r2SCAN gives La2SiO5 in P21/c a vibrational entropy at 50 K of 12.0 J/(mol K), a vibrational entropy at 100 K of 44.8 J/(mol K), a vibrational entropy at 200 K of 112.0 J/(mol K), a vibrational entropy at 298 K of 166.4 J/(mol K), a vibrational entropy at 600 K of 283.2 J/(mol K) and a vibrational entropy at 1000 K of 379.2 J/(mol K).
r2SCAN gives InFe₂CuSe₄ in I-42m a vibrational entropy at 50 K of 45.6 J/(mol K), a vibrational entropy at 100 K of 117.6 J/(mol K), a vibrational entropy at 200 K of 228.8 J/(mol K), a vibrational entropy at 298 K of 302.4 J/(mol K), a vibrational entropy at 600 K of 438.4 J/(mol K) and a vibrational entropy at 1000 K of 539.2 J/(mol K).
r²SCAN+U gives MoVFeO₇ in P-1 a vibrational entropy at 50 K of 19 J/(mol K), a vibrational entropy at 100 K of 59 J/(mol K), a vibrational entropy at 200 K of 140 J/(mol K), a vibrational entropy at 298 K of 206 J/(mol K), a vibrational entropy at 600 K of 350 J/(mol K) and a vibrational entropy at 1000 K of 470 J/(mol K).
r2SCAN gives Au₂Sr₅O₈ in I4/mmm a vibrational entropy at 50 K of 38 J/(mol K), a vibrational entropy at 100 K of 120 J/(mol K), a vibrational entropy at 200 K of 272 J/(mol K), a vibrational entropy at 298 K of 390 J/(mol K), a vibrational entropy at 600 K of 628 J/(mol K) and a vibrational entropy at 1000 K of 813 J/(mol K).
r²SCAN+rVV10 gives gamma-SeO₂ in Pmc2₁ a vibrational entropy at 50 K of 7.8 J/(mol K), a vibrational entropy at 100 K of 21.9 J/(mol K), a vibrational entropy at 200 K of 48.0 J/(mol K), a vibrational entropy at 298 K of 68.7 J/(mol K), a vibrational entropy at 600 K of 112.8 J/(mol K) and a vibrational entropy at 1000 K of 148.8 J/(mol K). Experiment gives SeO2 (tetragonal, P42/mbc) a standard entropy of 67 J/(mol K).
r²SCAN+U predicts that VTaMg₂O₆ in R3 has a vibrational entropy at 50 K of 6 J/(mol K), a vibrational entropy at 100 K of 30 J/(mol K), a vibrational entropy at 200 K of 100 J/(mol K), a vibrational entropy at 298 K of 166 J/(mol K), a vibrational entropy at 600 K of 315 J/(mol K) and a vibrational entropy at 1000 K of 436 J/(mol K).
r2SCAN predicts that G-phase Al₁₂Mn has a vibrational entropy at 50 K of 10 J/(mol K), a vibrational entropy at 100 K of 64 J/(mol K), a vibrational entropy at 200 K of 202 J/(mol K), a vibrational entropy at 298 K of 311 J/(mol K), a vibrational entropy at 600 K of 523 J/(mol K) and a vibrational entropy at 1000 K of 685 J/(mol K).
r²SCAN+U+rVV10 gives NiS₂O₆F₂ in P-3 a vibrational entropy at 50 K of 16 J/(mol K), a vibrational entropy at 100 K of 57 J/(mol K), a vibrational entropy at 200 K of 134 J/(mol K), a vibrational entropy at 298 K of 197 J/(mol K), a vibrational entropy at 600 K of 342 J/(mol K) and a vibrational entropy at 1000 K of 469 J/(mol K).
r2SCAN gives ullmannite-type PdSbSe a vibrational entropy at 50 K of 13.2 J/(mol K), a vibrational entropy at 100 K of 42.0 J/(mol K), a vibrational entropy at 200 K of 85.5 J/(mol K), a vibrational entropy at 298 K of 113.7 J/(mol K), a vibrational entropy at 600 K of 165.0 J/(mol K) and a vibrational entropy at 1000 K of 202.8 J/(mol K).
r2SCAN gives TiMgBi₂O₆ in R3 a vibrational entropy at 50 K of 25 J/(mol K), a vibrational entropy at 100 K of 67 J/(mol K), a vibrational entropy at 200 K of 153 J/(mol K), a vibrational entropy at 298 K of 226 J/(mol K), a vibrational entropy at 600 K of 380 J/(mol K) and a vibrational entropy at 1000 K of 502 J/(mol K).
r2SCAN gives Cd₂K₂O₃ in P2₁/c a vibrational entropy at 50 K of 30.8 J/(mol K), a vibrational entropy at 100 K of 82.6 J/(mol K), a vibrational entropy at 200 K of 165.9 J/(mol K), a vibrational entropy at 298 K of 225.4 J/(mol K), a vibrational entropy at 600 K of 340.2 J/(mol K) and a vibrational entropy at 1000 K of 427.7 J/(mol K).
r2SCAN predicts that Mn₂Zr in P6₃/mmc has a vibrational entropy at 50 K of 5.1 J/(mol K), a vibrational entropy at 100 K of 25.5 J/(mol K), a vibrational entropy at 200 K of 64.2 J/(mol K), a vibrational entropy at 298 K of 91.2 J/(mol K), a vibrational entropy at 600 K of 141.6 J/(mol K) and a vibrational entropy at 1000 K of 179.4 J/(mol K).
r2SCAN gives AuRhO2 in P63/mmc a vibrational entropy at 50 K of 9.6 J/(mol K), a vibrational entropy at 100 K of 27.6 J/(mol K), a vibrational entropy at 200 K of 59.6 J/(mol K), a vibrational entropy at 298 K of 86.4 J/(mol K), a vibrational entropy at 600 K of 146.4 J/(mol K) and a vibrational entropy at 1000 K of 194.8 J/(mol K).
r2SCAN gives Sn₂Ni₂NbSc in R3m a vibrational entropy at 50 K of 11.4 J/(mol K), a vibrational entropy at 100 K of 51.0 J/(mol K), a vibrational entropy at 200 K of 126.6 J/(mol K), a vibrational entropy at 298 K of 180.0 J/(mol K), a vibrational entropy at 600 K of 280.8 J/(mol K) and a vibrational entropy at 1000 K of 356.4 J/(mol K).
r²SCAN+U gives BaMn₂P₄O₁₄ in P-1 a vibrational entropy at 50 K of 25 J/(mol K), a vibrational entropy at 100 K of 88 J/(mol K), a vibrational entropy at 200 K of 225 J/(mol K), a vibrational entropy at 298 K of 344 J/(mol K), a vibrational entropy at 600 K of 622 J/(mol K) and a vibrational entropy at 1000 K of 865 J/(mol K).
r²SCAN+rVV10 predicts that PtP₂O₆F₂ in P-3 has a vibrational entropy at 50 K of 13 J/(mol K), a vibrational entropy at 100 K of 45 J/(mol K), a vibrational entropy at 200 K of 116 J/(mol K), a vibrational entropy at 298 K of 177 J/(mol K), a vibrational entropy at 600 K of 322 J/(mol K) and a vibrational entropy at 1000 K of 449 J/(mol K).